{"formula": "theta-Al₂O₃", "case": "complex of nitrogen incorporated on the oxygen sublattice and nitrogen incorporated on the oxygen sublattice (N_O–N_O)", "xc": "hybrid DFT (HSE06)", "(3+/2+) charge transition level above the VBM [eV]": 1.01, "(3+/2+) charge transition level below the CBM [eV]": 5.56, "(2+/0) charge transition level above the VBM [eV]": 1.55, "(2+/0) charge transition level below the CBM [eV]": 5.02, "(0/2-) charge transition level above the VBM [eV]": 3.96, "(0/2-) charge transition level below the CBM [eV]": 2.61}
{"formula": "Pt1 S2", "sg": "R3̄m", "case": "fluorine incorporated on the sulfur sublattice (F_S)", "xc": "r²SCAN+rVV10 with HSE06 band edges", "(1+/0) charge transition level above the VBM [eV]": 1.00, "(1+/0) charge transition level below the CBM [eV]": 0.76, "(0/1-) charge transition level above the VBM [eV]": 1.47, "(0/1-) charge transition level below the CBM [eV]": 0.29}
{"formula": "Hf1 P2 S6", "sg": "Fdd2", "case": "vacancy on the phosphorus sublattice (V_P)", "xc": "hybrid DFT (HSE06)", "(1+/0) charge transition level above the VBM [eV]": 1.33, "(1+/0) charge transition level below the CBM [eV]": 1.92, "(0/1-) charge transition level above the VBM [eV]": 1.74, "(0/1-) charge transition level below the CBM [eV]": 1.51}
{"formula": "C₁₅H₁₃F", "sg": "Cc", "case": "sulfur incorporated on the fluorine sublattice (S_F)", "xc": "hybrid DFT (HSE06)", "(1+/0) charge transition level above the VBM [eV]": 0.14, "(1+/0) charge transition level below the CBM [eV]": 4.09, "(0/1-) charge transition level above the VBM [eV]": 2.48, "(0/1-) charge transition level below the CBM [eV]": 1.75}
{"formula": "monoclinic HfO₂", "case": "complex of silicon incorporated on the hafnium sublattice and a vacancy on the oxygen sublattice (Si_Hf–V_O)", "xc": "hybrid DFT (HSE06)", "(2+/0) charge transition level above the VBM [eV]": 4.01, "(2+/0) charge transition level below the CBM [eV]": 1.68, "(0/1-) charge transition level above the VBM [eV]": 4.55, "(0/1-) charge transition level below the CBM [eV]": 1.14, "(1-/2-) charge transition level above the VBM [eV]": 5.20, "(1-/2-) charge transition level below the CBM [eV]": 0.49}
{"formula": "C₇H₆Cl₂N₄", "sg": "P2₁/c", "case": "selenium incorporated on the chlorine sublattice (Se_Cl), site 4e at 0.39 0.1 0.78", "xc": "r²SCAN+rVV10 with HSE06 band edges", "(1+/0) charge transition level above the VBM [eV]": 0.69, "(1+/0) charge transition level below the CBM [eV]": 2.96, "(0/1-) charge transition level above the VBM [eV]": 2.35, "(0/1-) charge transition level below the CBM [eV]": 1.29}
{"formula": "ordered Hf₀.₅Zr₀.₅O₂", "sg": "Pc", "case": "complex of aluminum incorporated on the zirconium sublattice and lanthanum incorporated on the hafnium sublattice (Al_Zr–La_Hf), an ordered alloy", "xc": "hybrid DFT (HSE06)", "remark": "the host may rearrange around Al_Zr–La_Hf(0)", "(0/2-) charge transition level above the VBM [eV]": 1.53, "(0/2-) charge transition level below the CBM [eV]": 4.06}
{"formula": "Bi2 O9 Se3", "sg": "P2₁/c", "case": "lead incorporated on the bismuth sublattice (Pb_Bi), site 4e at 0.33 0.13 0.69", "xc": "r²SCAN with HSE06 band edges", "(0/1-) charge transition level above the VBM [eV]": 1.11, "(0/1-) charge transition level below the CBM [eV]": 3.67}